Computed values

Al on Mg's site in Ag2MgGeO4 (I-4) was studied in DD-RSH-CAM (remark: further charges may be stable), where its charge-state transition level (0/+) referenced to the VBM equals 3.36 eV and its donor ionization energy (0/+) equals 0.05 eV. Interstitial P in hexagonal Li3P (P63/mmc) was studied in HSE (remark: further charges may be stable), where its charge-state transition level (+/3+) referenced to the VBM equals 0.39 eV, its charge-state transition level (+/3+) under the CBM equals 0.91 eV, its charge-state transition level (-/+) referenced to the VBM equals 0.63 eV and its charge-state transition level (-/+) under the CBM equals 0.68 eV.